Ni2Bi3 in R-3c
functional: r2SCAN
plasma frequency: 4.04 eV
rms Fermi velocity: 5.02 ×10⁵ m/s
resistivity times mean free path: 16.0 ×10⁻¹⁶ Ω m²
lowest plasma frequency: 4.02 eV
highest plasma frequency: 4.09 eV
resistivity times mean free path along best axis: 15.7 ×10⁻¹⁶ Ω m²

Co$_3$Ni$_3$Cu in P6$_3$/m, hexagonal
functional: r2SCAN
plasma frequency: 6.08 eV
rms Fermi velocity: 4.13 ×10⁵ m/s
resistivity times mean free path: 9.20 ×10⁻¹⁶ Ω m²
lowest plasma frequency: 5.99 eV
highest plasma frequency: 6.27 eV
resistivity times mean free path along best axis: 7.25 ×10⁻¹⁶ Ω m²

praseodymium monosilicide in Pnma, orthorhombic
functional: r2SCAN
plasma frequency: 3.21 eV
rms Fermi velocity: 3.88 ×10⁵ m/s
resistivity times mean free path: 19.6 ×10⁻¹⁶ Ω m²
lowest plasma frequency: 2.49 eV
highest plasma frequency: 4.26 eV
resistivity times mean free path along best axis: 11.3 ×10⁻¹⁶ Ω m²

TiPd$_4$Cu$_5$ in P$\bar{1}$, triclinic
functional: r2SCAN
plasma frequency: 3.70 eV
rms Fermi velocity: 4.06 ×10⁵ m/s
resistivity times mean free path: 16.0 ×10⁻¹⁶ Ω m²
lowest plasma frequency: 2.85 eV
highest plasma frequency: 4.51 eV
resistivity times mean free path along best axis: 11.3 ×10⁻¹⁶ Ω m²